First-principles data

r2SCAN meta-GGA predicts that GaAl2As3 (space group No. 9) has a position of the strongest infrared absorption band of 357 cm^-1, an IIR of the strongest band of 496 km/mol, a total intensity of the IR-active modes of 1749 km/mol and a max. polar LO freq. of 386 cm^-1.
HSE06 hybrid DFT gives Co at the Al position in Sr3Al2P4 (space group No. 15) an acceptor level (0/-) above Ev of 0.27 eV, an acceptor level (0/-) below Ec of 1.70 eV, a double acceptor level (-/2-) above Ev of 1.76 eV and a double acceptor level (-/2-) below Ec of 0.21 eV.
PET-OMat-S (machine-learned potential) predicts that La5ScIn2N2 (space group No. 139) has a cell volume per atom of 25.6 Å3/atom.
r2SCAN meta-GGA gives Gd3Co2Ge4 (space group No. 12) a d(log moment)/d(log volume) of 0.24 and a B of 94.0 GPa.
r2SCAN meta-GGA predicts that BaPd2As2 (space group P4/nmm) has a density of states at the Fermi energy of 0.56 per eV per atom.
SCAN gives MgNiP (space group P-6m2) a DOS near EF (about ±0.2 eV) of 0.382 states/eV per atom and an average Fermi velocity of 7.282 10⁵ m/s.
r2SCAN meta-GGA predicts that Y2NiAlGe5 (space group No. 38) has a shear modulus μ of 56 GPa and an elastic modulus of 139 GPa.
r2SCAN meta-GGA predicts that the (1 0 0) CuScSnSeS2 surface (space group No. 63) (outermost layer CuScSnSeS2, subsurface CuScSnSeS2) has an outward relaxation of surface Sc atoms relative to the slab center of -0.24 angstrom, an outward relaxation of surface Se atoms relative to the slab center of 0.46 angstrom, an outward relaxation of surface Sn atoms relative to the slab center of -0.32 angstrom, an outward relaxation of surface S atoms relative to the slab center of -0.09 angstrom and an outward relaxation of surface Cu atoms relative to the slab center of -0.27 angstrom.